DFT results

1. Li2BaGeO4 (No. 152): r2SCAN, static, by perturbation theory largest static nonlinear optical coefficient d for parallel polarisations 0.58 pm/V, powder average of the second-order non-linear coefficient d at zero frequency 0.40 pm/V